Simulation summary

PaNiSn [F-43m]; r²SCAN; cell volume (12 atoms): 262.2 Å³